Task: estimate the GGA-PBEsol result for YScIn2Al2N6 in Pm.
Answer: unit cell volume (12 atoms) 134.8 Å³

Q: What does PET-OMat-S (machine-learned potential) give for Co3Nb2Zn2 in R-3m?
A: The unit cell volume (hexagonal axes, Z = 3) is 300.6 Å³.

Q: What does r²SCAN+SOC give for Al2N3PSb2 in P3m1?
A: The unit cell volume is 123.8 Å³ and the number of atoms in the cell is 8.

Q: What does rev-vdW-DF2 give for HgI in I4/mmm?
A: The unit cell volume is 285.0 Å³ and the number of atoms in the cell is 8.